DFT results

r²SCAN+rVV10 run on SnHfS4 (P2/m, No. 10), temperature: 300 K finished: median mean free path of heat-carrying phonons = 51 nm, median heat-carrier speed = 2.7 km s⁻¹, τ_median of heat-conducting phonons = 22 ps